At the DFT (PBEsol) level, FeN2 [Pnnm] shows a unit cell volume (Z = 2) of 44.12 Å³.

According to r2SCAN+rVV10, LaO8TlW2 [No. 15] has a unit cell volume (Z = 4) of 680.6 Å³.

According to PET-OMat-S (machine-learned potential), K2S2Te [No. 36] has a cell volume V (20 atoms) of 612.3 Å³ and a volume per atom of 30.61 Å³.

At the DFT (PBEsol) level, Ga2Li2SSeTe2 [No. 1] shows a unit cell volume (8 atoms) of 200.4 Å³.

At the revPBE+D3 level, La4InSbS9 [P41212] shows a unit-cell volume of 2878 Å³ and a number of atoms in the cell of 120.

According to PET-OMAD-S (machine-learned potential), BiCdHSr [No. 129] has a conventional cell volume (Z = 2) of 183.9 Å³.

At the PET-OMAD-S (machine-learned potential) level, ZrGeO4 [I41/a] shows a unit cell volume (Z = 4) of 249.3 Å³ and a volume per atom of 10.39 Å³.

At the r2SCAN meta-GGA level, Ru2SiTi [No. 225] shows a cell volume of 212.6 Å³ and a number of atoms in the cell of 16.